First-principles data

Task: estimate the DFT (r2SCAN) result for trigonal RbTlHfF₆ (space group #149).
Answer: cell volume (Z = 1) 192.3 Å³ and volume per atom 21.37 Å³

Q: What does hybrid DFT (HSE06) give for tetragonal V₂Si (space group #140)?
A: The cell volume (12 atoms) is 155.3 Å³ and the volume per atom is 12.94 Å³.

Q: What does HSEsol give for orthorhombic Cs₂Te (space group #62)?
A: The cell volume (Z = 4) is 607.9 Å³.

Q: What does DFT (r2SCAN) give for cubic HfO₂?
A: The cell volume (12 atoms) is 129.4 Å³.

Q: What does rev-vdW-DF2 give for ice XI (H₂O)?
A: The cell volume (Z = 8) is 240.2 Å³ and the volume per atom is 10.01 Å³.

Task: estimate the MACE-MPA-0 (machine-learned potential) result for rhombohedral CdPbO₃ (space group #148).
Answer: cell volume (hexagonal axes, Z = 6) 435.9 Å³

Q: What does r2SCAN-L give for tetragonal Ta₂CrIr (space group #123)?
A: The cell volume (4 atoms) is 62.02 Å³.

Q: What does PET-OMAD-S (machine-learned potential) give for orthorhombic ordered W₀.₅Mo₀.₅Si₂ (space group #65)?
A: The cell volume (12 atoms) is 159.9 Å³.

Task: estimate the DFT (PBEsol) result for tetragonal CaRuB (space group #129).
Answer: cell volume 124.6 Å³, number of atoms in the cell 6 and volume per atom 20.77 Å³

Q: What does r2SCAN+rVV10 give for tetragonal RhCu₂Zn₅ (space group #139)?
A: The cell volume (16 atoms) is 204.5 Å³.

Task: estimate the DFT (r2SCAN) result for cubic YAuAgMg (space group #216).
Answer: cell volume (Z = 4) 331.3 Å³

Q: What does DFT (r2SCAN) give for KTa20Te10 (space group I4/m)?
A: The cell volume is 1534 Å³ and the number of formula units Z is 2.

Q: What does MACE-MPA-0 (machine-learned potential) give for tetragonal ZrRu₂SiGe (space group #107)?
A: The cell volume (10 atoms) is 164.8 Å³.

Q: What does DFT (r2SCAN) give for tetragonal NaSrU₂N₅ (space group #123)?
A: The cell volume is 139.2 Å³ and the number of atoms in the cell is 9.

Task: estimate the r2SCAN+U result for Ni2FeTi3(PO4)6 (space group R3).
Answer: cell volume (hexagonal axes) 1297 Å³ and number of atoms in the cell 108

Task: estimate the DFT (PBEsol) result for monoclinic Al₂In₂AsSb₃ (space group #5).
Answer: cell volume 479.6 Å³ and number of formula units Z 2